DFT results

- Y4NiMn3O12 (space group P-1, No. 2): r2SCAN+U electric field gradient Vzz at Ni -3.25 ×10²¹ V/m², EFG asymmetry parameter η at the Ni site 0.85, magnitude of e²qQ/h at the Ni site 12.7 MHz, Ni NQR frequency ν_NQR (highest line) 7.09 MHz
- LuCu3Al2 (space group Cmmm, No. 65): r2SCAN electric field gradient Vzz at Lu 9.53 ×10²¹ V/m², EFG asymmetry parameter η at the Lu site 0.27, magnitude of e²qQ/h at the Lu site 804 MHz, Lu NQR frequency ν_NQR (highest line) 171 MHz, electric field gradient Vzz at Al 0.88 ×10²¹ V/m², EFG asymmetry parameter η at the Al site 0.14
- Ti4C2BiAs (space group P-6m2): r2SCAN electric field gradient Vzz at C 0.22 ×10²¹ V/m², EFG asymmetry parameter η at the C site 0.00, electric field gradient Vzz at Bi -63.0 ×10²¹ V/m², EFG asymmetry parameter η at the Bi site 0.00, magnitude of e²qQ/h at the Bi site 643 MHz, Bi NQR frequency ν_NQR (highest line) 107 MHz
- RbYbZrF7 (space group Cmcm, No. 63): r2SCAN electric field gradient Vzz at Rb -4.49 ×10²¹ V/m², EFG asymmetry parameter η at the Rb site 0.57, magnitude of e²qQ/h at the Rb site 14.5 MHz, Rb NQR frequency ν_NQR (highest line) 7.62 MHz, electric field gradient Vzz at Zr -2.13 ×10²¹ V/m², EFG asymmetry parameter η at the Zr site 0.14
- YPd3Ga2 (space group P63/mmc, No. 194): r2SCAN electric field gradient Vzz at Y -3.21 ×10²¹ V/m², EFG asymmetry parameter η at the Y site 0.00, electric field gradient Vzz at Ga 5.44 ×10²¹ V/m², EFG asymmetry parameter η at the Ga site 0.00, magnitude of e²qQ/h at the Ga site 22.5 MHz, Ga NQR frequency ν_NQR (highest line) 11.2 MHz
- KSnSb (space group P63mc, No. 186): r2SCAN+rVV10 electric field gradient Vzz at Sb -13.0 ×10²¹ V/m², EFG asymmetry parameter η at the Sb site 0.00, magnitude of e²qQ/h at the Sb site 171 MHz, Sb NQR frequency ν_NQR (highest line) 51.3 MHz
- Ag2Zn6Ga3 (space group P-1, No. 2): r2SCAN electric field gradient Vzz at Ag -3.25 ×10²¹ V/m², EFG asymmetry parameter η at the Ag site 0.95
- Rh2Ga3 (space group P-3m1, No. 164): r2SCAN electric field gradient Vzz at Rh -1.83 ×10²¹ V/m², EFG asymmetry parameter η at the Rh site 0.00
- La2CoPdO6 (space group P21/c, No. 14): r2SCAN+U electric field gradient Vzz at La -11.4 ×10²¹ V/m², EFG asymmetry parameter η at the La site 0.42, magnitude of e²qQ/h at the La site 57.0 MHz, La NQR frequency ν_NQR (highest line) 12.0 MHz, electric field gradient Vzz at Co 8.70 ×10²¹ V/m², EFG asymmetry parameter η at the Co site 0.26
- NbPd5Pt6 (space group Immm, No. 71): r2SCAN electric field gradient Vzz at Nb -2.05 ×10²¹ V/m², EFG asymmetry parameter η at the Nb site 0.57, magnitude of e²qQ/h at the Nb site 15.8 MHz, Nb NQR frequency ν_NQR (highest line) 2.57 MHz
- Ba3Yb2MoO9 (space group P-3m1, No. 164): r2SCAN electric field gradient Vzz at Mo 1.42 ×10²¹ V/m², EFG asymmetry parameter η at the Mo site 0.15, magnitude of e²qQ/h at the Mo site 0.755 MHz, Mo NQR frequency ν_NQR (highest line) 0.225 MHz
- K2AgSbBr6 (space group P21/c): r2SCAN+rVV10 electric field gradient Vzz at Sb 1.16 ×10²¹ V/m², EFG asymmetry parameter η at the Sb site 0.47, magnitude of e²qQ/h at the Sb site 15.2 MHz, Sb NQR frequency ν_NQR (highest line) 4.38 MHz
- C7H5NO5Sr (space group P-1): r2SCAN+rVV10 electric field gradient Vzz at Sr -5.62 ×10²¹ V/m², EFG asymmetry parameter η at the Sr site 0.68, magnitude of e²qQ/h at the Sr site 41.4 MHz, Sr NQR frequency ν_NQR (highest line) 6.64 MHz, electric field gradient Vzz at N -9.04 ×10²¹ V/m², EFG asymmetry parameter η at the N site 0.28
- CoGaSn (space group I4/mmm, No. 139): r2SCAN electric field gradient Vzz at Co -2.53 ×10²¹ V/m², EFG asymmetry parameter η at the Co site 0.02, magnitude of e²qQ/h at the Co site 25.7 MHz, Co NQR frequency ν_NQR (highest line) 5.51 MHz, electric field gradient Vzz at Ga 11.1 ×10²¹ V/m², EFG asymmetry parameter η at the Ga site 0.90
- MgCo4(P2O7)4 (space group P1): r2SCAN+U electric field gradient Vzz at Mg 1.05 ×10²¹ V/m², EFG asymmetry parameter η at the Mg site 0.86, magnitude of e²qQ/h at the Mg site 5.07 MHz, Mg NQR frequency ν_NQR (highest line) 1.37 MHz
- RhIrO4 (space group Cmmm, No. 65): r2SCAN electric field gradient Vzz at Rh -3.43 ×10²¹ V/m²